Calculated properties

HSE06 + spin-orbit coupling predicts that conduction electrons in CaLa2Te4 (I-42d) has a maximum power factor divided by relaxation time at 300 K of 14 ×10¹⁰ W/(m K² s), a maximum power factor divided by relaxation time at 600 K of 34 ×10¹⁰ W/(m K² s) and a maximum power factor divided by relaxation time at 900 K of 50 ×10¹⁰ W/(m K² s).

r2SCAN + spin-orbit coupling gives electrons in GeSi7 (P-43m) (remark: The undoped crystal's own electrons and holes change the coefficient by 10 μV/K or more up to 10¹⁸ per cm³ at 600 K and up to 10¹⁹ at 900 K, and the second set's often at heavier doping and lower temperature too. Those values, of which some even have their sign reversed, hang on the gap, and on giving electrons and holes the same relaxation time. r2SCAN usually makes a gap too narrow. HSE06 gives these bands a gap of 0.94 eV) a peak thermoelectric power factor per relaxation time at 300 K for a thermopower magnitude of 100 μV/K or more of 5.4 ×10¹⁰ W/(m K² s) and a peak thermoelectric power factor per relaxation time at 600 K for a thermopower magnitude of 100 μV/K or more of 26 ×10¹⁰ W/(m K² s).

r2SCAN + spin-orbit coupling predicts that electrons in Sr5Te4Se (I4/mmm) has a maximum power factor divided by relaxation time at 300 K of 9.8 ×10¹⁰ W/(m K² s), a maximum power factor divided by relaxation time at 600 K of 26 ×10¹⁰ W/(m K² s) and a maximum power factor divided by relaxation time at 900 K of 48 ×10¹⁰ W/(m K² s).

HSE06 + spin-orbit coupling predicts that holes in C16H11Cl4CsO6 (P-1) (remark: The holes are so heavy that they may hop rather than move in bands, which the calculation assumes) has a maximum power factor divided by relaxation time at 300 K of 8.3 ×10¹⁰ W/(m K² s), a maximum power factor divided by relaxation time at 600 K of 9.4 ×10¹⁰ W/(m K² s) and a maximum power factor divided by relaxation time at 900 K of 8.5 ×10¹⁰ W/(m K² s).

HSE06 + spin-orbit coupling gives conduction electrons in Ca3TeSe2 (P-3m1) a maximum power factor divided by relaxation time at 300 K of 10 ×10¹⁰ W/(m K² s), a maximum power factor divided by relaxation time at 600 K of 28 ×10¹⁰ W/(m K² s) and a maximum power factor divided by relaxation time at 900 K of 52 ×10¹⁰ W/(m K² s).

HSE06 + spin-orbit coupling predicts that conduction electrons in SrIr2P2 (P3_221) has a maximum power factor divided by relaxation time at 300 K of 15 ×10¹⁰ W/(m K² s), a maximum power factor divided by relaxation time at 600 K of 37 ×10¹⁰ W/(m K² s) and a maximum power factor divided by relaxation time at 900 K of 52 ×10¹⁰ W/(m K² s).

HSE06 + spin-orbit coupling gives valence-band holes in Ru3Al2Si3 (P-1) a peak thermoelectric power factor per relaxation time at 300 K for a thermopower magnitude of 100 μV/K or more of 6.1 ×10¹⁰ W/(m K² s).

r2SCAN + spin-orbit coupling gives electrons in Mg2BN2Br (C2/c) a maximum power factor divided by relaxation time at 300 K of 2.5 ×10¹⁰ W/(m K² s), a maximum power factor divided by relaxation time at 600 K of 6.8 ×10¹⁰ W/(m K² s) and a maximum power factor divided by relaxation time at 900 K of 12 ×10¹⁰ W/(m K² s).

HSE06 + spin-orbit coupling gives holes in ZnInAsSe (R3m) a maximum power factor divided by relaxation time at 300 K of 4.6 ×10¹⁰ W/(m K² s), a maximum power factor divided by relaxation time at 600 K of 15 ×10¹⁰ W/(m K² s) and a maximum power factor divided by relaxation time at 900 K of 30 ×10¹⁰ W/(m K² s).

HSE06 + spin-orbit coupling predicts that conduction electrons in Ca4BiSbO (I4mm) has a peak thermoelectric power factor per relaxation time at 300 K for a thermopower magnitude of 100 μV/K or more of 2.7 ×10¹⁰ W/(m K² s), a peak thermoelectric power factor per relaxation time at 600 K for a thermopower magnitude of 100 μV/K or more of 7.5 ×10¹⁰ W/(m K² s) and a peak thermoelectric power factor per relaxation time at 900 K for a thermopower magnitude of 100 μV/K or more of 26 ×10¹⁰ W/(m K² s).

r2SCAN + spin-orbit coupling predicts that conduction electrons in MgAlBO4 (Pnma) has a maximum power factor divided by relaxation time at 300 K of 2.8 ×10¹⁰ W/(m K² s), a maximum power factor divided by relaxation time at 600 K of 7.9 ×10¹⁰ W/(m K² s) and a maximum power factor divided by relaxation time at 900 K of 14 ×10¹⁰ W/(m K² s).

HSE06 + spin-orbit coupling gives conduction electrons in BiAlO3 (Pmc2_1) a maximum power factor divided by relaxation time at 300 K of 4.8 ×10¹⁰ W/(m K² s), a maximum power factor divided by relaxation time at 600 K of 13 ×10¹⁰ W/(m K² s) and a maximum power factor divided by relaxation time at 900 K of 24 ×10¹⁰ W/(m K² s).

r2SCAN + spin-orbit coupling predicts that holes in ZnAlF5 (Immm) (remark: The holes are so heavy that they may hop rather than move in bands, which the calculation assumes) has a maximum power factor divided by relaxation time at 300 K of 12 ×10¹⁰ W/(m K² s), a maximum power factor divided by relaxation time at 600 K of 18 ×10¹⁰ W/(m K² s) and a maximum power factor divided by relaxation time at 900 K of 21 ×10¹⁰ W/(m K² s).

r2SCAN + spin-orbit coupling gives conduction electrons in Cu2Al2SeS3 (C2) a maximum power factor divided by relaxation time at 300 K of 5.5 ×10¹⁰ W/(m K² s), a maximum power factor divided by relaxation time at 600 K of 20 ×10¹⁰ W/(m K² s) and a maximum power factor divided by relaxation time at 900 K of 39 ×10¹⁰ W/(m K² s).

r2SCAN + spin-orbit coupling predicts that electrons in Ge3Te2Se (C2/m) (remark: The undoped crystal's own electrons and holes change the coefficient by 10 μV/K or more up to 10¹⁸ per cm³ at 300 K, up to 10¹⁹ at 600 K and up to 10²⁰ at 900 K, and the second set's often at heavier doping and lower temperature too. Those values, of which some even have their sign reversed, hang on the gap, and on giving electrons and holes the same relaxation time. r2SCAN usually makes a gap too narrow. HSE06 gives these bands a gap of 0.31 eV) has a peak thermoelectric power factor per relaxation time at 300 K for a thermopower magnitude of 100 μV/K or more of 40 ×10¹⁰ W/(m K² s).

HSE06 + spin-orbit coupling predicts that conduction electrons in Cu2BeSiSe4 (I-42m) has a maximum power factor divided by relaxation time at 300 K of 6.6 ×10¹⁰ W/(m K² s), a maximum power factor divided by relaxation time at 600 K of 26 ×10¹⁰ W/(m K² s) and a maximum power factor divided by relaxation time at 900 K of 56 ×10¹⁰ W/(m K² s).